C8H18N2Se4 (C2/m) / r²SCAN+D3(BJ) / mean distance from the Se site to its first shell of neighbours 1.830 Å